First-principles data

PET-MAD, harmonic, at constant volume, on a structure that the potential relaxed and DFT didn't predicts that Sr$_{2}$Y$_{2}$O$_{5}$ [#55] has a harmonic vibrational heat capacity at T = 298 K using a machine-learning force field (MLFF) of 190.8 J/(mol K).
PET-MAD, harmonic, at constant volume, on a structure that the potential relaxed and DFT didn't gives Ga$_{2}$SiTe$_{5}$ [#36] a harmonic vibrational heat capacity at T = 298 K using a machine-learning force field (MLFF) of 189.6 J/(mol K).
PET-MAD, harmonic, at constant volume, on a structure that the potential relaxed and DFT didn't gives ScRhCu$_{2}$ [#143] a harmonic vibrational heat capacity at T = 298 K using a machine-learning force field (MLFF) of 94.0 J/(mol K).
PET-OMat, harmonic, at constant volume, on a structure that the potential relaxed and DFT didn't predicts that LiGdHfO$_{4}$ [#58] has a harmonic vibrational heat capacity at T = 298 K using a machine-learning force field (MLFF) of 137.9 J/(mol K).
PET-MAD, harmonic, at constant volume, on a structure that the potential relaxed and DFT didn't predicts that ZrRuP$_{2}$ [#62] has a harmonic vibrational heat capacity at T = 298 K using a machine-learning force field (MLFF) of 86.4 J/(mol K).
PET-MAD, harmonic, at constant volume, on a structure that the potential relaxed and DFT didn't gives Hf$_{3}$MoN$_{6}$ [#73] a harmonic vibrational heat capacity at T = 298 K using a machine-learning force field (MLFF) of 184 J/(mol K).
a learned potential, harmonic, at constant volume, without any electrons' part, on a structure that the potential relaxed and DFT didn't predicts that Sr(SH)I [#62] has a harmonic vibrational heat capacity at T = 298 K using a machine-learning force field (MLFF) of 85.2 J/(mol K).
PET-MAD, harmonic, at constant volume, on a structure that the potential relaxed and DFT didn't predicts that CrHfO$_{5}$ [#20] has a harmonic vibrational heat capacity at T = 298 K using a machine-learning force field (MLFF) of 126.0 J/(mol K).
PET-OMat, harmonic, at constant volume, on a structure that the potential relaxed and DFT didn't gives TiIn$_{2}$Sn [#55] a harmonic vibrational heat capacity at T = 298 K using a machine-learning force field (MLFF) of 96.8 J/(mol K).
a learned potential, harmonic, at constant volume, without any electrons' part, on a structure that the potential relaxed and DFT didn't gives Lu$_{5}$SbTe$_{5}$ [#12] a harmonic vibrational heat capacity at T = 298 K using a machine-learning force field (MLFF) of 267 J/(mol K).
PET-OMat, harmonic, at constant volume, on a structure that the potential relaxed and DFT didn't gives Ti$_{4}$CoIr [#216] a harmonic vibrational heat capacity at T = 298 K using a machine-learning force field (MLFF) of 139.8 J/(mol K).
PET-OMat, harmonic, at constant volume, on a structure that the potential relaxed and DFT didn't predicts that BaPbCr$_{2}$O$_{5}$ [#62] has a harmonic vibrational heat capacity at T = 298 K using a machine-learning force field (MLFF) of 187.2 J/(mol K).
a learned potential, harmonic, at constant volume, without any electrons' part, on a structure that the potential relaxed and DFT didn't gives Mg$_{4}$Nb$_{2}$O$_{9}$ [#165] a harmonic vibrational heat capacity at T = 298 K using a machine-learning force field (MLFF) of 273 J/(mol K).
PET-OMat, harmonic, at constant volume, on a structure that the potential relaxed and DFT didn't gives GaCrMoTe4 [P3m1] a harmonic vibrational heat capacity at T = 298 K using a machine-learning force field (MLFF) of 167.3 J/(mol K).
PET-MAD, harmonic, at constant volume, on a structure that the potential relaxed and DFT didn't gives InAlSnO$_{5}$ [#10] a harmonic vibrational heat capacity at T = 298 K using a machine-learning force field (MLFF) of 144.8 J/(mol K).
PET-OMat, harmonic, at constant volume, on a structure that the potential relaxed and DFT didn't gives ScV2Ge [Cmcm] a harmonic vibrational heat capacity at T = 298 K using a machine-learning force field (MLFF) of 92.4 J/(mol K).